r²SCAN+U gives Co1 F8 Li5 [No. 65] a hole mass (along a) of 7.9 m_e.

HSE06 predicts that Ca3 Na1 O6 Sb1 [No. 167] has a calculated band gap of 5.14 eV.

r2SCAN gives Ir1 Mn1 Ti1 Zr1 [No. 216] a nearest neighbours (Ti–Mn) of 2.72 Å, a nearest neighbours (Zr–Ir) of 2.72 Å and a nearest neighbours (Zr–Mn) of 2.72 Å.

r2SCAN gives K2Zn3S4 [Ibam] a hole mass (along a) of 1.4 m_e, a hole mass (along b) of 1.7 m_e and a hole mass (along c) of 3.2 m_e.